Computed values

monoclinic RbLiI2O6 (space group No. 6) by SevenNet-l3i5 (machine-learned potential) → volume of the conventional unit cell (10 atoms) 206.2 Å³, volume per atom 20.62 Å³
tetragonal NiMo8 (space group No. 139) by DFT (PBEsol) → volume of the conventional unit cell (Z = 2) 267.7 Å³
tetragonal CaBeF4 (space group No. 141) by r2SCAN+rVV10 → volume of the conventional unit cell (Z = 4) 284.2 Å³, volume per atom 11.84 Å³
triclinic KCu3Te2 (space group No. 2) by DFT (r2SCAN) → volume of the conventional unit cell (12 atoms) 280.6 Å³
hexagonal Ca3MnN3H (space group No. 176) by DFT (r2SCAN) → volume of the conventional unit cell (16 atoms) 222.2 Å³, volume per atom 13.89 Å³
tetragonal NbSn2 (space group No. 140) by vdW-DF2 → volume of the conventional unit cell (Z = 4) 299.7 Å³, volume per atom 24.98 Å³
orthorhombic Ti2NbP (space group No. 63) by rev-vdW-DF2 → volume of the conventional unit cell (Z = 4) 248.2 Å³
cubic Zn7PdIn16O32 (space group No. 215) by r2SCANh → volume of the conventional unit cell 712.3 Å³, number of atoms in the cell 56